Calculations on Mn₂Mo₂VTaGe₂ in P4̄m2 (superlattice with 1/1 periodicity) with TM (remark: doubtful) yield a magnetization M of 0.5 Bohr magnetons per atom.

With r²SCAN, we obtain for Sn₃Pt₁₂Cr in P4/mmm (in the unit cell of CrNi₁₂Sn₃) a D(E) averaged from about 0.4 eV below to about 0.4 eV above E_F of 0.467 states/eV per atom, a DOS spin polarization near E_F of 44.30 % and a largest atomic spin magnetic moment of 2.730 μB.

Calculations on Pd3Cu2Au8 in P2/m with r²SCAN yield a L* value of 81, a redness (a*) of 0.00, a CIELAB b* of 6 and a CIE 1976 a,b chroma of 6.

Calculations on TiCsSbO₄ in P2₁/m with r2SCAN+rVV10 yield a conduction-band effective mass along b of 0.78 mₑ, an effective electron mass in the c direction of 4.1 mₑ and an electron effective mass perpendicular to the bc plane of 20 mₑ.

Calculations on Bi₃Y₈Sb₃ in C2 with r2SCAN+rVV10 yield an occupation n_4d per Y atom of 2.1, an Y 4d-band center vs. E_F (occupied states) of -2.39 eV, an occupation n_6s per Bi atom of 1.6, a Bi 6s-band center vs. E_F (occupied states) of -11.54 eV, an occupation n_6p per Bi atom of 3.8 and a Bi 6p-band center vs. E_F (occupied states) of -3.05 eV.

With r²SCAN, we obtain for In₂Rh₄La₃ in C2/m a ρλ along the worst axis of 33.9 ×10⁻¹⁶ Ω m².

Calculations on Cr₂Se₃ in P3̄1c with r2SCAN with spin–orbit coupling yield a spin magnetization μ₀M of 0.68 T.

With r²SCAN, we obtain for CuCa₃Sr₃Li₈P₃N₁₂ in P2₁ (gap: HSE06, wavelength: 589, thickness: 500) a theoretical Kane parameter E_p for the transition across the lowest direct bandgap of 0.02 eV.

With vdW-DF-cx, we obtain for LaSiAl in P63/mmc (remark: doubtful) a D(E) averaged from about 0.2 eV below to about 0.2 eV above E_F of 0.256 states/eV per atom.

Calculations on CeNa₂Rb₂O₄ in C2/m with r²SCAN yield a Ce–O nearest-neighbor distance of 2.21 Å, a Na–O nearest-neighbor distance of 2.28 Å and a Rb–O nearest-neighbor distance of 2.77 Å.

With r2SCAN+rVV10, we obtain for α-GeSe in Pnma a magnetization M of 0.0 Bohr magnetons per atom.

With r²SCAN, we obtain for Pt₂NiMg in Cmmm a volume of 14 A^3/atom.

Calculations on CuSnSbO6 in P42nm with r2SCAN shifted to the HSE06 gap yield a n(0) of 2.38, an ε_∞ of 5.65, a refractive index at 589 nm of 2.73, a long-wavelength birefringence of 0.020, a birefringence value (Δn) at λ = 589 nm of 0.119 and an E_onset (direct absorption, α = 1/μm) of 2.50 eV.

With r2SCAN+rVV10, we obtain for CuAsO₄ in C2/m an electron effective mass parallel to the layers of 3.9 mₑ, a conduction-band density-of-states effective mass of 12 mₑ, a CB effective density of states at 300 K of 1e+21 cm⁻³, a gap to the next-higher conduction band of 4.46 eV, a hole eff. mass of 3.5 mₑ and a hole effective mass parallel to the layers of 2.7 mₑ.

With BLYP, we obtain for wurtzite MgSe in P63mc (-4.5% biaxial strain in the (10-10) plane, other dimensions held) a lowest zone-center optical phonon frequency (negative if imaginary) of 66.85 1/cm.

Calculations on MnNaTe₂ in R3̄m with r²SCAN yield an enthalpy of formation of -0.7 eV/atom.